r²SCAN run on TiTaMn2 [P4/mmm] finished: unscreened plasma energy of free electrons = 5.47 eV, lowest plasmon = 10.79 eV, sunlight absorbed by an opaque piece = 44 %, daylight through a 10 nm film = 14 %, width of hyperbolic range = 0.00 eV, mean interband ε2 from 800 to 2500 nm = 17
r2SCAN+U+rVV10 run on Tl5V2Cl12 [P-1, triclinic] finished: largest spin moment within a sphere = 1.51 μB
r²SCAN run on Fe2Ni2Ga [R-3m, rhombohedral] finished: formation energy = -0.16 eV/atom
r2SCAN + SOC run on Cu2HgIn2S5 [Cm] (remark: The undoped crystal's own electrons and holes change the coefficient by 10 μV/K or more up to 10¹⁹ per cm³ at 300 K, up to 10²⁰ at 600 K and up to 10²⁰ at 900 K, and the second set's often at heavier doping and lower temperature too. Those values, of which some even have their sign reversed, hang on the gap, and on giving electrons and holes the same relaxation time. r2SCAN can close a real gap) finished: undoped carriers of each sign (300 K) = 2.3e+18 per cm³, undoped carriers of each sign (600 K) = 8.6e+18 per cm³, undoped carriers of each sign (900 K) = 2e+19 per cm³